Simulation summary

Task: estimate the WC result for a neutral missing N atom (5-fold site) in Hf6ScN8 (Fm-3m, No. 225) (60-atom cell, from the pure elements) (remark: doubtful: it includes the strain energy of another functional's geometry).
Answer: defect formation energy 3.90 eV

Task: estimate the HSE06 result for a neutral missing Ge atom (4-fold site) in GeS (germanium monosulfide) (Amm2, No. 38) (24-atom cell, Ge-rich) (remark: doubtful: it includes the strain energy of another functional's geometry).
Answer: defect formation energy 1.29 eV

Q: What does MACE-MPA-0 (machine-learned potential) give for a neutral Sr vacancy in Sr (Im-3m) (32-atom cell, from the pure elements)?
A: The defect formation energy is 0.79 eV.

Task: estimate the SevenNet-l3i5 (machine-learned potential) result for a neutral missing Co atom (15-fold site) in Co5Si3 (P63/mcm, No. 193) (32-atom cell, Co-rich).
Answer: defect formation energy 0.98 eV

Q: What does PBEsol give for a neutral Ge-on-Nb antisite in half-Heusler IrNbGe (F-43m, No. 216) (24-atom cell, from the pure elements)?
A: The defect formation energy is 1.86 eV.

Task: estimate the MS-PBEl result for a neutral missing Se atom (site 1 of 8) in PtSnZr2Se8 (P3m1, No. 156) (36-atom cell, from the pure elements) (remark: doubtful: it includes the strain energy of another functional's geometry).
Answer: defect formation energy 2.83 eV

Task: estimate the r²SCAN result for a neutral missing Sn atom in SnZn2GeAs4 (I-4, No. 82) (Sn-rich) (remark: ends as As on Sn's site beside a vacancy of As).
Answer: defect formation energy 2.12 eV

Task: estimate the r²SCAN result for a neutral missing O atom in Ti7Zr5O24 (Pc, No. 7) (site 2a at 0.23 0.17 0.35, O-rich).
Answer: defect formation energy 5.57 eV

Q: What does r²SCAN give for a neutral missing Mn atom in MnTh3Si5 (P6/mmm, No. 191) (Mn-rich)?
A: The defect formation energy is 0.74 eV.

Task: estimate the r2SCAN+rVV10 result for a neutral missing W atom in tungstenite (tungsten disulphide) (P63/mmc, No. 194) (W-rich).
Answer: defect formation energy 6.69 eV

Q: What does WC give for a neutral native Ag interstitial in AgPdRb2F6 (I4/mmm, No. 139) (30-atom cell, from the pure elements) (remark: doubtful: it includes the strain energy of another functional's geometry)?
A: The defect formation energy is 2.30 eV.

Q: What does GAM give for a neutral missing Ti atom in MnTiF6 (manganese(II) hexafluorotitanate) (R-3, No. 148) (32-atom cell, from the pure elements) (remark: doubtful: it includes the strain energy of another functional's geometry)?
A: The defect formation energy is 13.35 eV.